First-principles data

[HSE06] monoclinic indium telluride chloride (InTeCl) [P2_1/c]: theoretical E_g = 2.53 eV
[r2SCAN] rhombohedral Al2Ti5N3 (aluminum titanium nitride) [R-3m], (01-12) surface: E_ad (intact NH3, r2SCAN) = -0.96 eV
[r2SCAN+rVV10] orthorhombic ordered Cs0.5Na0.5Sb [Pnma]: EFG tensor eigenvalue V_zz for Cs = 3.36 ×10²¹ V/m², EFG asymmetry (Cs) = 0.01, magnitude of C_Q(Cs) = 0.278 MHz, highest pure quadrupole resonance frequency of cesium = 0.060 MHz, EFG tensor eigenvalue V_zz for Na = -0.36 ×10²¹ V/m², EFG asymmetry (Na) = 0.72
[r2SCAN] Pt5InSi [P4/mmm]: intraband plasma frequency Ω_p = 4.6 eV, root-mean-square Fermi velocity = 0.54 ×10⁶ m/s, ħω_ln = 11 meV, coupling-weighted RMS phonon energy = 15 meV, electron-phonon coupling constant λ times mean square phonon energy = 66 meV², median phonon energy weighted by α²F(ω)/ω = 10 meV
[r2SCAN+U] dittmarite-type KNiPO4·H2O: theoretical density = 3.26 g/cm^3
[r2SCAN+rVV10] orthorhombic CsTl4Br5 (cesium thallium bromide) [Immm]: energy above hull (E_hull) = 44 meV/atom, cohesion energy = 2.89 eV/atom, theoretical density = 5.90 g/cm^3, formation energy E_f calculated with spin–orbit coupling (SOC) = -1.062 eV/atom
[r2SCAN with HSE06 band edges] rhombohedral ZnAlAsSe [R3m], F-for-Se substitution (F(Se)): no-phonon line energy for hole trapping by the defect in charge state -1 = 1.24 eV, reorganisation energy λ for hole capture by a centre of charge -1 = 0.53 eV, average phonon energy for hole capture in charge state -1 = 21 meV, Huang–Rhys factor (lower bound) for hole capture in the -1 charge state = 24.9, ΔE_b (classical, nonradiative hole capture, q = -1) = 0.24 eV, emission maximum assuming radiative hole capture by a center of charge -1 = 0.71 eV
[HSE06] trigonal Cs3SrCr2Br9 (cesium strontium chromium bromide) [P-3m1]: maximum absolute local magnetic moment on Cr (atomic-sphere integration) = 3.62 μ_B